DFT results

compound, symmetry, experiment, functional, result
Fe2Ru2Ir5, "C2/m, No. 12", -, r2SCAN, energy above hull 85 meV/atom; cohesive energy 6.42 eV/atom; states at Fermi level 0.75 per eV per atom; unenhanced Sommerfeld coefficient 16.02 mJ/(mol K²); density 17.26 g/cm³; formation energy with spin-orbit coupling -0.036 eV/atom
ScPt2Si3, C2/m, -, r2SCAN, energy above hull 83 meV/atom; cohesive energy 5.69 eV/atom; states at Fermi level 0.23 per eV per atom; unenhanced Sommerfeld coefficient 3.18 mJ/(mol K²); density 9.02 g/cm³; formation energy with spin-orbit coupling -0.789 eV/atom
La4SiSbN, "Cmcm, No. 63", -, r2SCAN+rVV10, energy above hull 76 meV/atom; cohesive energy 5.30 eV/atom; states at Fermi level 0.55 per eV per atom; unenhanced Sommerfeld coefficient 9.03 mJ/(mol K²); density 6.00 g/cm³; formation energy with spin-orbit coupling -1.111 eV/atom
LaMgCu, "Pmma, No. 51", -, r2SCAN, energy above hull 17 meV/atom; cohesive energy 3.33 eV/atom; states at Fermi level 0.90 per eV per atom; unenhanced Sommerfeld coefficient 6.39 mJ/(mol K²); density 5.19 g/cm³
Mn2N, P-31m, Mn2N (phase not stated): density = 6.51 g/cm³ (X-ray), r2SCAN, energy above hull 43 meV/atom; cohesive energy 4.20 eV/atom; states at Fermi level 0.34 per eV per atom; unenhanced Sommerfeld coefficient 2.43 mJ/(mol K²); density 6.18 g/cm³
La2Pd4Pt2Ge, "I4/mmm, No. 139", -, r2SCAN, energy above hull 38 meV/atom; cohesive energy 5.27 eV/atom; states at Fermi level 0.34 per eV per atom; unenhanced Sommerfeld coefficient 7.20 mJ/(mol K²); density 11.14 g/cm³; formation energy with spin-orbit coupling -0.861 eV/atom
CaIn2Ga, "I4/mmm, No. 139", -, r2SCAN, energy above hull 117 meV/atom; cohesive energy 2.78 eV/atom; states at Fermi level 0.47 per eV per atom; unenhanced Sommerfeld coefficient 4.40 mJ/(mol K²); density 5.84 g/cm³
V3AlC2, P63/mmc, -, r2SCAN, energy above hull 4 meV/atom; cohesive energy 6.08 eV/atom; states at Fermi level 0.49 per eV per atom; unenhanced Sommerfeld coefficient 6.96 mJ/(mol K²); density 5.19 g/cm³